Computed values

## monoclinic NiCuAg₃ [Cm], at 16 GPa
HSE06 results
lowest optical phonon at the zone centre (negative if imaginary): 124.7 cm⁻¹

## Fe3Co4 [I4/mmm]
MACE-MPA-0 (machine-learned potential) results
remark: without LO-TO splitting
highest zone-center phonon frequency: 258 cm⁻¹

## Ga3BN2P2 [P3m1], neutral B vacancy, 32-atom cell, from the pure elements
PBEsol results
formation energy: 2.81 eV

## orthorhombic K₃Pt₂O₄ [Cmcm]
r2SCAN results
rms displacement along one axis at 298 K (K): 0.127 Å
rms displacement along one axis at 298 K (Pt): 0.092 Å
rms displacement along one axis at 298 K (O): 0.115 Å